DFT results

crystal, symmetry, theory, remark, total magnetic moment per formula unit [μB]
CaCoNiP2, I-4m2, GGA-PBEsol, other calculations of this phase find no net moment, 0.73